[r²SCAN+U+rVV10 and HSE06] SnCrInF6 (P3m1): wavenumber of the most intense infrared band = 514 cm⁻¹, absolute infrared intensity of the most intense band = 1232 km/mol, total IR intensity = 3122 km/mol, highest polar longitudinal optical phonon frequency = 591 cm⁻¹
[r²SCAN] BaSbO2Cl (Cmcm): wavenumber of the most intense infrared band = 331 cm⁻¹, absolute infrared intensity of the most intense band = 1249 km/mol, total IR intensity = 2671 km/mol, highest polar longitudinal optical phonon frequency = 621 cm⁻¹
[r²SCAN] chalcopyrite AlAgSe2: wavenumber of the most intense infrared band = 360 cm⁻¹, absolute infrared intensity of the most intense band = 360 km/mol, total IR intensity = 1030 km/mol, highest polar longitudinal optical phonon frequency = 389 cm⁻¹
[r²SCAN+rVV10 and r²SCAN] C14H8Ag2N8 (P-1): wavenumber of the most intense infrared band = 2209 cm⁻¹, absolute infrared intensity of the most intense band = 5532 km/mol, total IR intensity = 9196 km/mol, highest polar longitudinal optical phonon frequency = 3216 cm⁻¹
[r²SCAN] Al3NaCs2F12 (R-3m): wavenumber of the most intense infrared band = 556 cm⁻¹, absolute infrared intensity of the most intense band = 1323 km/mol, total IR intensity = 5044 km/mol, highest polar longitudinal optical phonon frequency = 776 cm⁻¹
[r²SCAN] Nd2As4O9 (P-1): wavenumber of the most intense infrared band = 615 cm⁻¹, absolute infrared intensity of the most intense band = 1420 km/mol, total IR intensity = 10545 km/mol, highest polar longitudinal optical phonon frequency = 846 cm⁻¹
[r²SCAN+rVV10 and r²SCAN] Cd(C2H6OS)2(SCN)2 (P-1): wavenumber of the most intense infrared band = 2133 cm⁻¹, absolute infrared intensity of the most intense band = 2134 km/mol, total IR intensity = 4226 km/mol, highest polar longitudinal optical phonon frequency = 3153 cm⁻¹
[r²SCAN+rVV10 and r²SCAN] BiZnSr2N (P21/m): wavenumber of the most intense infrared band = 596 cm⁻¹, absolute infrared intensity of the most intense band = 1562 km/mol, total IR intensity = 3618 km/mol, highest polar longitudinal optical phonon frequency = 656 cm⁻¹
[r²SCAN] CuLuSrS3 (Cmcm): wavenumber of the most intense infrared band = 191 cm⁻¹, absolute infrared intensity of the most intense band = 669 km/mol, total IR intensity = 1957 km/mol, highest polar longitudinal optical phonon frequency = 300 cm⁻¹
[r²SCAN] BaPtP2O8 (C2/m): wavenumber of the most intense infrared band = 894 cm⁻¹, absolute infrared intensity of the most intense band = 3451 km/mol, total IR intensity = 10039 km/mol, highest polar longitudinal optical phonon frequency = 1178 cm⁻¹
[r²SCAN] AlBaGeH (P3m1): wavenumber of the most intense infrared band = 852 cm⁻¹, absolute infrared intensity of the most intense band = 3859 km/mol, total IR intensity = 7377 km/mol, highest polar longitudinal optical phonon frequency = 1380 cm⁻¹
[r²SCAN] SnAg2BaS4 (I222): wavenumber of the most intense infrared band = 176 cm⁻¹, absolute infrared intensity of the most intense band = 315 km/mol, total IR intensity = 1945 km/mol, highest polar longitudinal optical phonon frequency = 368 cm⁻¹
[r²SCAN+rVV10 and r²SCAN] CH3Cl3Te (P21/c): wavenumber of the most intense infrared band = 186 cm⁻¹, absolute infrared intensity of the most intense band = 209 km/mol, total IR intensity = 1148 km/mol, highest polar longitudinal optical phonon frequency = 3182 cm⁻¹
[r²SCAN+rVV10 and r²SCAN] As2Te2Se (R-3m): wavenumber of the most intense infrared band = 63 cm⁻¹, absolute infrared intensity of the most intense band = 5703 km/mol, total IR intensity = 6020 km/mol, highest polar longitudinal optical phonon frequency = 209 cm⁻¹
[r²SCAN] Ga2Ba3N4 (Pnna): wavenumber of the most intense infrared band = 389 cm⁻¹, absolute infrared intensity of the most intense band = 1821 km/mol, total IR intensity = 9617 km/mol, highest polar longitudinal optical phonon frequency = 611 cm⁻¹
[r²SCAN] BaSr4Au2O8 (I4/mmm): wavenumber of the most intense infrared band = 534 cm⁻¹, absolute infrared intensity of the most intense band = 3686 km/mol, total IR intensity = 7824 km/mol, highest polar longitudinal optical phonon frequency = 625 cm⁻¹
[PBEsol+U] bilayer ruthenate Ru2Ca3O7: wavenumber of the most intense infrared band = 521 cm⁻¹, absolute infrared intensity of the most intense band = 2571 km/mol, total IR intensity = 14192 km/mol, highest polar longitudinal optical phonon frequency = 693 cm⁻¹
[r²SCAN] Cs2NaAu3C6N6 (P63/mmc): wavenumber of the most intense infrared band = 2198 cm⁻¹, absolute infrared intensity of the most intense band = 1030 km/mol, total IR intensity = 1814 km/mol, highest polar longitudinal optical phonon frequency = 2215 cm⁻¹
[r²SCAN] KInP2S7 (C2): wavenumber of the most intense infrared band = 567 cm⁻¹, absolute infrared intensity of the most intense band = 870 km/mol, total IR intensity = 3832 km/mol, highest polar longitudinal optical phonon frequency = 631 cm⁻¹
[r²SCAN] beta-B2O3: wavenumber of the most intense infrared band = 835 cm⁻¹, absolute infrared intensity of the most intense band = 1424 km/mol, total IR intensity = 5661 km/mol, highest polar longitudinal optical phonon frequency = 1537 cm⁻¹
[r²SCAN and HSE06] RuYSr2O6 (P21/c): wavenumber of the most intense infrared band = 522 cm⁻¹, absolute infrared intensity of the most intense band = 2119 km/mol, total IR intensity = 12571 km/mol, highest polar longitudinal optical phonon frequency = 733 cm⁻¹
[r²SCAN and PBEsol+U] AgCrSnS4 (Imma): wavenumber of the most intense infrared band = 289 cm⁻¹, absolute infrared intensity of the most intense band = 330 km/mol, total IR intensity = 1877 km/mol, highest polar longitudinal optical phonon frequency = 366 cm⁻¹
[r²SCAN+U and HSE06] VMgF6 (P-1): wavenumber of the most intense infrared band = 595 cm⁻¹, absolute infrared intensity of the most intense band = 737 km/mol, total IR intensity = 3437 km/mol, highest polar longitudinal optical phonon frequency = 751 cm⁻¹
[r²SCAN+rVV10 and HSE06] C18H18CoN4O6 (P-1): wavenumber of the most intense infrared band = 3332 cm⁻¹, absolute infrared intensity of the most intense band = 3104 km/mol, total IR intensity = 16574 km/mol, highest polar longitudinal optical phonon frequency = 3577 cm⁻¹